Simulation summary

Compound, Space group, Functional, Result
half-Heusler CoSbTi, -, LAK, volume of the unit cell 207.9 Å³; number of formula units Z 4
CsNbO3, P4mm, GGA-PBEsol, conventional cell volume (5 atoms) 88.23 Å³
ordered Ge0.25Si0.75, P-4m2, Tersoff (force field), conventional cell volume (4 atoms) 82.56 Å³
Ag2MgSr, R-3m, GGA-PBEsol, "conventional cell volume (hexagonal axes, Z = 3) 303.4 Å³"
O9P2Pt4, Pnma, r²SCAN, cell volume (Z = 4) 754.6 Å³; volume per atom 12.58 Å³
V3Cr3W2, R-3m, GGA-PBEsol, cell volume (hexagonal axes) 313.4 Å³; number of formula units Z 3
CuGaLiMn, F-43m, r²SCAN, volume of the conventional unit cell 210.4 Å³; number of formula units Z 4; volume per atom 13.15 Å³
F6Ga2Si, Fm-3m, r²SCAN+rVV10, unit cell volume 509.8 Å³; number of formula units Z 4
B6C2F12, R-3, HSE06+D3, "unit cell volume (hexagonal axes, Z = 3) 783.6 Å³"
GaInO5Zn2, P6_3/mmc, SevenNet-l3i5 (machine-learned potential), volume of the unit cell (18 atoms) 220.6 Å³
Bi2HgO4, C2/m, HSE, conventional cell volume (Z = 2) 273.9 Å³
Bi3LaO2Se4, R3m, HSE06+D3, "unit cell volume (hexagonal axes, 30 atoms) 697.8 Å³"
α-B2Mo, -, GGA-PBEsol, cell volume (Z = 1) 25.91 Å³
BiSbSe2Te, C2/m, SevenNet-0+D3(BJ) (machine-learned potential), cell volume (20 atoms) 578.7 Å³
Bi2Cl3Cs3I6, P-3m1, vdW-DF2, unit cell volume (14 atoms) 647.2 Å³
Mo2CrNbN4, P-3m1, r²SCAN, cell volume V (Z = 1) 77.92 Å³
cubic GeTe, Fm-3m, GGA-PBEsol, unit-cell volume (Z = 4) 204.8 Å³
Fe2O4Si olivine, -, r²SCAN+U, cell volume V 309.7 Å³; number of atoms in the cell 28; volume per atom 11.06 Å³
F7Na2NiV, Imma, r²SCAN, cell volume V (Z = 4) 548.2 Å³
C6MoTa5, Cmmm, MACE-MPA-0 (machine-learned potential), cell volume 266.2 Å³; number of atoms in the cell 24; volume per atom 11.09 Å³
CdCsTl3, I-4m2, r²SCAN, unit-cell volume 353.6 Å³; number of formula units Z 2; volume per atom 35.36 Å³
Mn, Im-3m, GGA-PBEsol, unit cell volume 20.76 Å³; number of atoms in the cell 2; volume per atom 10.38 Å³
CdO12PbSb4, P-31m, GGA-PBEsol, volume of the conventional unit cell 246.0 Å³; number of formula units Z 1
ordered Sn0.25Ge0.5625Si0.1875, Cm, TPSS, unit cell volume (32 atoms) 823.3 Å³
InLa2Ni2, P4/mbm, GGA-PBEsol, volume of the conventional unit cell (Z = 2) 215.5 Å³
SrB6, Pm-3m, PBE+D3, unit cell volume 72.31 Å³; number of formula units Z 1
In9Mg11Rh4, Cmmm, r²SCAN, unit cell volume 955.2 Å³; number of atoms in the cell 48
Cu2SnSb, P-6m2, r²SCAN, volume of the unit cell (4 atoms) 75.98 Å³
BaCs2O6Pu, Fm-3m, r²SCAN, volume of the conventional unit cell 788.4 Å³; number of atoms in the cell 40
CNNb2Ta2, P3m1, r²SCAN+rVV10, cell volume V 81.85 Å³; number of atoms in the cell 6
PtPbPO6, P312, r²SCAN+rVV10, volume of the unit cell 106.0 Å³; number of formula units Z 1; volume per atom 11.77 Å³
SiSn2Te6, Cm, r²SCAN+rVV10, volume of the unit cell (18 atoms) 622.1 Å³; volume per atom 34.56 Å³